DFT results

formula  space group  functional  remark  result
MgCd4Te5  I-4m2  r2SCAN and r2SCAN+rVV10  signs depend on the cell's orientation  ions' part of the Pockels coefficient (r51) 0.66 pm/V; ions' part of the Pockels coefficient (r13) 0.65 pm/V
Bi5AgS8  F-43m, #216  r2SCAN and r2SCAN+rVV10  signs depend on the cell's orientation  ions' part of the Pockels coefficient (r41) -1.02 pm/V
SnZn2Se4  I-4, #82  r2SCAN and r2SCAN+rVV10  signs depend on the cell's orientation  ions' part of the Pockels coefficient (r41) 0.42 pm/V; ions' part of the Pockels coefficient (r63) 0.31 pm/V; ions' part of the Pockels coefficient (r51) 0.58 pm/V; ions' part of the Pockels coefficient (r13) 0.14 pm/V
HfOSe  P2_13, #198  r2SCAN  signs depend on the cell's orientation  ions' part of the Pockels coefficient (r41) -0.88 pm/V
AlBa2SbSe5  Cmc2_1, #36  r2SCAN and r2SCAN+rVV10  signs depend on the cell's orientation  ions' part of the Pockels coefficient (r51) -62.4 pm/V; ions' part of the Pockels coefficient (r23) -2.79 pm/V; ions' part of the Pockels coefficient (r33) -1.40 pm/V; ions' part of the Pockels coefficient (r13) -0.97 pm/V; ions' part of the Pockels coefficient (r42) 0.64 pm/V
CuAlGeS4  I-4  r2SCAN  signs depend on the cell's orientation  ions' part of the Pockels coefficient (r41) 1.01 pm/V; ions' part of the Pockels coefficient (r63) 0.29 pm/V; ions' part of the Pockels coefficient (r51) -0.21 pm/V; ions' part of the Pockels coefficient (r13) 0.14 pm/V
RbMg(CO3)F  P-62m  r2SCAN  signs depend on the cell's orientation  ions' part of the Pockels coefficient (r11) 0.55 pm/V
GaHo3O6  Cmc2_1, #36  r2SCAN  signs depend on the cell's orientation  ions' part of the Pockels coefficient (r33) 1.48 pm/V; ions' part of the Pockels coefficient (r23) -0.77 pm/V; ions' part of the Pockels coefficient (r51) -0.64 pm/V; ions' part of the Pockels coefficient (r13) -0.43 pm/V; ions' part of the Pockels coefficient (r42) -0.42 pm/V
ZnCaSrP2  Cmc2_1, #36  r2SCAN  signs depend on the cell's orientation  ions' part of the Pockels coefficient (r33) 1.19 pm/V; ions' part of the Pockels coefficient (r23) -0.53 pm/V; ions' part of the Pockels coefficient (r13) -0.42 pm/V; ions' part of the Pockels coefficient (r42) -0.03 pm/V; ions' part of the Pockels coefficient (r51) 0.03 pm/V
Be2Si2AsP3  C2, #5  r2SCAN  signs depend on the cell's orientation  ions' part of the Pockels coefficient (r41) 0.12 pm/V; ions' part of the Pockels coefficient (r52) 0.15 pm/V; ions' part of the Pockels coefficient (r12) -0.24 pm/V; ions' part of the Pockels coefficient (r61) -0.27 pm/V; ions' part of the Pockels coefficient (r63) 0.17 pm/V; ions' part of the Pockels coefficient (r43) 0.20 pm/V
CaSrGe2N4  I-4, #82  r2SCAN  signs depend on the cell's orientation  ions' part of the Pockels coefficient (r63) -1.94 pm/V; ions' part of the Pockels coefficient (r41) -0.76 pm/V; ions' part of the Pockels coefficient (r51) 0.20 pm/V; ions' part of the Pockels coefficient (r13) 0.04 pm/V